DFT-PBEsol predicts that the neutral point defect Hᵢ in Fe-Pt-Pd compound Fe₄Pt₃Pd in P4/mmm, no. 123 (32-atom host supercell) has a density of states within about 0.4 eV of the Fermi energy of 0.736 states/eV per atom, a spin polarization P close to the Fermi level of -35.13 %, a net spin magnetisation per cell of 51.49 Bohr magnetons and a largest single-site spin moment (m_max) of 2.919 Bohr magnetons. BEEF-vdW gives indium gallium antimonide (In₂GaSb₃) in C2/m, no. 12 (Immm ordering) a density of states within about 0.4 eV of the Fermi energy of 0.590 states/eV per atom. rev-vdW-DF2 predicts that ReMoS₃Se in P2/m, no. 10 has a density of states within about 0.4 eV of the Fermi energy of 0.437 states/eV per atom. r2SCAN+SOC gives the point defect Lu_Y in Mg-Y compound Mg₂Y in I4₁/amd, no. 141 (substituted fraction x = 1/8) a density of states within about 0.4 eV of the Fermi energy of 0.828 states/eV per atom.